DFT results

Sr2OTe in P4/nmm by DFT (PBEsol) -> volume of the unit cell (8 atoms) 211.9 Å³